Simulation summary

MoSb in P-6m2 by PBE -> conventional cell volume (Z = 1) 40.00 Å³
Ca2InSbSe4 in Cmmm by rev-vdW-DF2 -> unit-cell volume 425.3 Å³, number of formula units Z 2, volume per atom 26.58 Å³
Nb4Pt in Fmmm by vdW-DF2 -> cell volume 375.1 Å³, number of atoms in the cell 20
ScAgSn in P6_3mc by PET-MAD-S 1.6 (machine-learned potential) -> cell volume V (Z = 2) 128.7 Å³
Au4NbSb4P7F48 in P1 by HSE06+D3 -> unit cell volume 1043 Å³, number of formula units Z 1
BaSrPt2C6 in P6mm by r2SCAN -> conventional cell volume 156.6 Å³, number of atoms in the cell 10
TlGaSi3As4 in C2/m by r2SCAN+rVV10 -> unit cell volume (Z = 4) 914.4 Å³, volume per atom 25.40 Å³
Sn4C2TeSe in P-6m2 by HSE06 -> unit-cell volume (8 atoms) 159.8 Å³
Cs2LiTaTe4 in Fddd by r2SCAN+rVV10 -> volume of the conventional unit cell 2605 Å³, number of atoms in the cell 64
Mn2FeZnN in P4/mmm by r2SCAN -> volume of the unit cell 59.40 Å³, number of formula units Z 1
In3Ga2AsSb4 in R3m by HSE06 -> unit cell volume (hexagonal axes) 936.9 Å³, number of formula units Z 3, volume per atom 31.23 Å³
Cu4CdHgI8 in Amm2 by HSE06 -> conventional cell volume (28 atoms) 960.6 Å³, volume per atom 34.31 Å³
Pb2Se3S in Fmm2 by vdW-DF-C09 -> volume of the unit cell 628.3 Å³, number of formula units Z 4, volume per atom 26.18 Å³
Ba2LaTaO6 in P2_1/c by r2SCAN -> volume of the unit cell (Z = 2) 323.8 Å³, volume per atom 16.19 Å³
CaMgHfZrN4 in P2/m by HSE06 -> conventional cell volume 98.30 Å³, number of atoms in the cell 8
InGaSeS2 in P-3m1 by r2SCAN+rVV10 -> unit cell volume 235.3 Å³, number of formula units Z 2
Zr2TaRh in P4/mmm by PBEsol -> unit cell volume 73.58 Å³, number of atoms in the cell 4
Li2B2O5 in P2_12_12 by r2SCAN+rVV10 -> unit cell volume 149.6 Å³, number of formula units Z 2
TiGe2O6 in C222 by PW91 -> unit cell volume (Z = 2) 328.6 Å³
Cs2SnI3Br3 in Fmm2 by r2SCAN+rVV10 -> cell volume V (Z = 4) 1421 Å³
Pt4Zn6LiAu in I4/mmm by MACE-MPA-0 (machine-learned potential) -> cell volume V (24 atoms) 355.6 Å³
Li3PaSe4 in I-43m by r2SCAN+rVV10 -> cell volume 1396 Å³, number of formula units Z 8
Ca4ScSn3 in I4/mcm by r2SCAN -> conventional cell volume (32 atoms) 934.7 Å³, volume per atom 29.21 Å³
anatase-type ZrO2 by SevenNet-l3i5 (machine-learned potential) -> cell volume V (Z = 4) 178.4 Å³, volume per atom 14.87 Å³